DFT results

Ca2PtAu (space group P4/mmm) by TM => formation energy -0.66 eV per atom
SrThP2S8 (space group P4_2/mbc, tetragonal) by r2SCAN+rVV10 => formation energy -1.25 eV per atom
PNS2Cl6 (space group Immm) by PET-OMAD-S+D3(BJ) (machine-learned potential) => lowest optical phonon at the zone centre (negative if imaginary) 17.70 cm⁻¹
GdGe39PSe8S31 (space group P1, triclinic) by DFT-r2SCAN (remark: the magnetic order is undecided) => magnetic moment 0.09 μB per atom